Task: estimate the r²SCAN result for Gd3CuSiS7 (P6_3).
Answer: bulk modulus K 73 GPa

Q: What does r²SCAN give for tantalum diantimonide (TaSb2) (C2/m)?
A: The average QTAIM atomic volume of Ta is 16.3 Å³ and the average QTAIM atomic volume of Sb is 26.0 Å³.